{"formula": "WPdPt4", "sg": "Pmmm, #47", "xc": "r2SCAN", "electric field gradient (EFG) Vzz at tungsten nuclei [×10²¹ V/m²]": 5.16, "asymmetry parameter of the electric field gradient at Pd": 0.88}
{"formula": "VCoAl", "sg": "Cmcm", "xc": "r2SCAN", "electric field gradient (EFG) Vzz at vanadium nuclei [×10²¹ V/m²]": -3.28, "asymmetry parameter of the electric field gradient at V": 0.14, "absolute value of the nuclear quadrupole coupling constant of vanadium [MHz]": 4.13, "highest nuclear quadrupole resonance frequency of vanadium [MHz]": 0.883, "electric field gradient (EFG) Vzz at cobalt nuclei [×10²¹ V/m²]": 3.41, "asymmetry parameter of the electric field gradient at Co": 0.27}